r²SCAN+rVV10 run on VNa3Se4 (P212121), interstitial Ag (Ag_i) finished: binding energy of one added Ag atom = -0.04 eV, volume that one added Ag atom takes up = 20.8 Å³, change of the cell's net moment with one Ag atom added = 1 μB